[r²SCAN] ZrCoH3 (Cmcm): cell volume V (Z = 4) = 159.8 Å³